Simulation summary

RuO₂(100) [P4₂/mnm]/CdO(100) [Fm3̄m] interface; r2SCAN+rVV10 (remark: this method failed a lab check: work of separation); interface separation energy 0.76 J m-2
TiSi₂(010) [Cmcm]/Cd₂GeAs₄(101) [Pnma] interface, fit 3; r2SCAN+rVV10 (remark: this method failed a lab check: work of separation); interface separation energy 1.61 J m-2
Ta₂Se(001) [P4/nmm]/Fe(110) [Im3̄m] interface; r2SCAN+rVV10; interface separation energy 1.61 J m-2; shortest nearest-neighbour distance across the interface 2.40 angstrom; work function difference (Ta₂Se minus Fe) -1.21 eV
Ca₃WO₆(101̄) [P2₁/c]/CdTe(110) [F4̄3m] interface; r2SCAN+rVV10; interface separation energy 0.526 J m-2; shortest nearest-neighbour distance across the interface 2.21 angstrom; interface dipole -0.746 eV
Cu₂ZnSiS₄(010) [Pmn2₁]/MoTe₂(0001) [P6₃/mmc] interface; r2SCAN+rVV10; interface separation energy 0.354 J m-2; shortest nearest-neighbour distance across the interface 2.83 angstrom; interface dipole 0.516 eV
KrF₂(101) [I4/mmm]/Al₂O₃(011̄2) [R3̄c] interface; r2SCAN+rVV10; interface separation energy 1.07 J m-2; shortest nearest-neighbour distance across the interface 1.69 angstrom; interface dipole 1.12 eV
La(0001) [P6₃/mmc]/VB(111) [Cmcm] interface; r2SCAN+rVV10; interface separation energy 3.13 J m-2; shortest nearest-neighbour distance across the interface 2.56 angstrom; work function difference (La minus VB) -1.35 eV
TaB(001) [Cmcm]/SrTe(100) [Fm3̄m] interface, fit 2; r2SCAN+rVV10 (remark: this method failed a lab check: work of separation); interface separation energy 0.960 J m-2
NaO(101̄0) [P6̄2m]/YF₃(010) [Pnma] interface; r2SCAN+rVV10; interface separation energy 1.65 J m-2; shortest nearest-neighbour distance across the interface 2.19 angstrom; interface dipole -1.71 eV
R-3m CaCN2(11-20) on Fddd InOF(111); r2SCAN+rVV10; interface separation energy 1.47 J m-2; shortest nearest-neighbour distance across the interface 2.11 angstrom; interface dipole -2.00 eV
NiAl(110) deposited on Ti-ended 211 MAX-structured Ti₂AlC(0001); r2SCAN+rVV10; work of interfacial separation per unit area 4.19 J m-2; effective work of adhesion min(W_sep, 2γ_metal) 4.00 J m-2; wetting angle 0 °; separation between the metal and substrate slabs 2.28 angstrom
Ni(001) on YOF(0001) (rhombohedral oxyfluoride structure); r2SCAN+rVV10 (remark: this method failed a lab check: a work of adhesion's change between two substrates); work of interfacial separation per unit area 0.65 J m-2; effective work of adhesion min(W_sep, 2γ_metal) 0.65 J m-2; wetting angle 141 °